Computed values

Task: estimate the r²SCAN+rVV10 result for Cd1 In2 Mg1 in I4/mmm, No. 139.
Answer: total magnetic moment per atom 0.00 μB/atom

Q: What does r²SCAN+U+rVV10 give for Br6 Li1 W1 in C2/m, No. 12?
A: The total magnetic moment per atom is 0.00 μB/atom.

Task: estimate the r2SCAN result for As2 Fe1 Mn3 in Ibam, No. 72.
Answer: total magnetic moment per atom 0.00 μB/atom

Task: estimate the r2SCAN result for ScCrC2 in P63/mmc.
Answer: total magnetic moment per atom 0.00 μB/atom

Task: estimate the r2SCAN result for Nb1 Si1 Y1 in I4/mmm, No. 139.
Answer: total magnetic moment per atom 0.00 μB/atom

Q: What does r2SCAN give for Co2 Zn1 in I4/mmm, No. 139?
A: The total magnetic moment per atom is 1.19 μB/atom.

Q: What does r2SCAN give for Co1 Sn1 Y1 in Pnma, No. 62?
A: The total magnetic moment per atom is 0.00 μB/atom.

Task: estimate the r2SCAN result for Co3 Hf2 Ir1 in R-3m, No. 166.
Answer: total magnetic moment per atom 0.68 μB/atom

Task: estimate the r2SCAN result for Be1 Hf1 Pt5 in P4/mmm, No. 123.
Answer: total magnetic moment per atom 0.00 μB/atom

Q: What does PBEsol give for Ba1 Mo1 O6 P1 in P312, No. 149?
A: The total magnetic moment per atom is 0.11 μB/atom.

Task: estimate the r2SCAN result for Pt6 Rh1 Ru2 in C2/m, No. 12.
Answer: total magnetic moment per atom 0.00 μB/atom

Task: estimate the r²SCAN+rVV10 result for Mn2 P1 S6 in P-31m, No. 162.
Answer: total magnetic moment per atom 0.00 μB/atom

Task: estimate the HSE06 result for Fe1 Ni14 Pt1 in Amm2, No. 38 (-1.5% biaxial strain in the (100) plane).
Answer: total magnetic moment per atom 0.93 μB/atom

Task: estimate the rVV10 result for F6 Ni1 Sn2 in P-3, No. 147 (spins alternating (10-10) planes).
Answer: total magnetic moment per atom 0.00 μB/atom

Task: estimate the r2SCAN result for TlBa5I4 in I4/m.
Answer: total magnetic moment per atom 0.00 μB/atom

Task: estimate the r²SCAN+rVV10 result for MnCl3F4 in P-1.
Answer: total magnetic moment per atom 0.00 μB/atom

Task: estimate the r2SCAN result for Li1 O4 Os1 in Cmmm, No. 65.
Answer: total magnetic moment per atom 0.00 μB/atom

Task: estimate the vdW-DF3-opt2 result for La3Se4 in I-43d.
Answer: total magnetic moment per atom 0.00 μB/atom

Task: estimate the r2SCAN result for Fe1 Mg3 Pt12 in P4/mmm, No. 123.
Answer: total magnetic moment per atom 0.00 μB/atom

Q: What does r2SCAN give for Mn1 Pt2 in C2/m, No. 12?
A: The total magnetic moment per atom is 0.00 μB/atom.

Task: estimate the r2SCAN result for Bi1 O6 Sb1 Sr1 in P312, No. 149.
Answer: total magnetic moment per atom 0.00 μB/atom

Task: estimate the r²SCAN+rVV10 result for Ce1 La1 S4 Tl2 in P2/m, No. 10.
Answer: total magnetic moment per atom 0.12 μB/atom

Q: What does r2SCAN give for BiIrO4 in C2/c?
A: The total magnetic moment per atom is 0.00 μB/atom.

Task: estimate the r2SCAN result for Co8 In5 Rh2 Ti5 in R-3m, No. 166.
Answer: total magnetic moment per atom 0.32 μB/atom